Simulation summary

Formula  Symmetry  Method  Result
Ga<sub>2</sub>RhV  P4/mmm  r2SCAN meta-GGA  occupation n_3d per V atom 4.0; occupied V 3d band centre relative to E<sub>F</sub> -1.64 eV; occupation n_4d per Rh atom 8.4; occupied Rh 4d band centre relative to E<sub>F</sub> -3.04 eV; occupation n_4s per Ga atom 1.1; occupied Ga 4s band centre relative to E<sub>F</sub> -7.60 eV
Hf5MoFe4  P4/mmm  r2SCAN meta-GGA  plasma energy ħω_p 3.82 eV; rms band velocity at the Fermi level 3.86 ×10⁵ m/s; ρλ 14.2 ×10⁻¹⁶ Ω m²; minimum unscreened plasma frequency 1.97 eV; max. plasma freq. 4.46 eV; product of resistivity and electron mean free path along the most favourable axis 10.4 ×10⁻¹⁶ Ω m²
MoAlO<sub>3</sub>  Cm  HSE06 hybrid DFT  maximum local magnetic moment 1.66 Bohr magnetons; magnetization 0.00 T; energy advantage of parallel spin alignment over the best alternative arrangement -202 meV per magnetic atom
PuFePbO<sub>5</sub>  C2/c  HSE06 hybrid DFT  max abs(m) in Fe atomic spheres 3.79 Bohr magnetons; max abs(m) in Pu atomic spheres 2.88 Bohr magnetons; max abs(m) in O atomic spheres 0.17 Bohr magnetons